- S1 Sn3 Te2 (Cm, No. 8): HSE06 unit cell volume (Z = 2) 361.4 Å³
- Al7 As2 P3 Sb2 (R3m, No. 160): PET-OMat-S (machine-learned potential) volume of the conventional unit cell (hexagonal axes) 1011 Å³, number of atoms in the cell 42
- InScO3 (P3m1): PBEsol volume of the conventional unit cell 58.19 Å³, number of formula units Z 1, volume per atom 11.64 Å³
- Al1 Ga1 In1 P3 (Cm, No. 8): SevenNet-0+D3(BJ) (machine-learned potential) cell volume 261.6 Å³, number of formula units Z 2
- ordered Ba0.5Sr0.5AuSi2P3 (Pm, No. 6): optB88-vdW unit cell volume (14 atoms) 325.5 Å³
- Cu2In (Cmcm): SOGGA11 volume of the unit cell (Z = 4) 196.3 Å³
- sphalerite-type CuF: r2SCAN+D4 unit-cell volume 108.1 Å³, number of formula units Z 4, volume per atom 13.51 Å³
- ordered Ga0.25In0.75P (Pmn21, No. 31): PET-OMAD-S (machine-learned potential) volume of the conventional unit cell (16 atoms) 383.8 Å³
- Ti4CoNi (Cmmm): PBEsol (remark: doubtful: it relaxed to a cell whose proportions differ from the given one's by over 8%) conventional cell volume (Z = 2) 167.0 Å³
- Zr4FeNi (I422): PET-OMat-S (machine-learned potential) unit cell volume (12 atoms) 222.7 Å³, volume per atom 18.56 Å³
- B1 Pd2 (Pnnm, No. 58): r2SCAN cell volume V (Z = 2) 76.14 Å³
- Ba1 F6 Mg2 (Fm-3m, No. 225): r2SCAN cell volume V 500.8 Å³, number of atoms in the cell 36, volume per atom 13.91 Å³